Calculated properties

[DFT (r2SCAN)] Li5CuO2S (space group P4/mmm): V/N = 12.4 Å³/atom
[DFT-LDA] monoclinic Mg2ZnAsClI2 (space group Pm, monoclinic): V/N = 29.6 Å³/atom
[SCAN+rVV10] orthorhombic Fr2CuAgTiS4 (space group C222, orthorhombic), [010] axis strained uniaxially by +1%: V/N = 26.7 Å³/atom
[DFT (r2SCAN)] Ta2Cu (space group Fmmm): V/N = 16.0 Å³/atom
[PET-MAD-S 1.6 (machine-learned potential)] rhombohedral InSc2Al4N7 (space group R3m, rhombohedral), biaxially strained by -2% in the (0001) plane: V/N = 11.9 Å³/atom
[DFT (r2SCAN)] orthorhombic RbPaPuO6 (space group Imma, orthorhombic): V/N = 19.4 Å³/atom
[HSEsol] Ti2V3Fe (space group R-3m): V/N = 13.5 Å³/atom
[DFT (r2SCAN)] Ca2IrGe2 (space group C2/m): V/N = 21.4 Å³/atom
[DFT (r2SCAN)] tetragonal RhPtNi2Ge2 (space group P4mm, tetragonal): V/N = 13.2 Å³/atom
[HSEsol] Fe4Ir2GaGe (space group P-4m2): V/N = 13.0 Å³/atom
[DFT (r2SCAN)] rhombohedral VCo4Ge2 (space group R-3m, rhombohedral): V/N = 12.5 Å³/atom
[r²SCAN+rVV10] tetragonal Mg4Te3Se (space group P-4m2, tetragonal): V/N = 31.4 Å³/atom